Crystal	Symmetry	Theory	Lowest zone-centre optic mode frequency (negative when imaginary) [cm⁻¹]	Mean κ_lat (T = 300 K) [W/mK]	κL (⊥ c, 300 K) [W/mK]	κL,c(300 K) [W/mK]	Mean phonon thermal conductivity κph at 300 K, excluding phonon-isotope scattering [W/mK]
In₅NP₄	I4̄	PET-OMAD-S (machine-learned potential)	71.03	31.33	31.98	30.03	31.48
ordered Cd₀.₄Zn₀.₆S₀.₈Se₀.₂	R3m	PET-OMAD-S (machine-learned potential)	32.55	6.653	7.776	4.406	6.840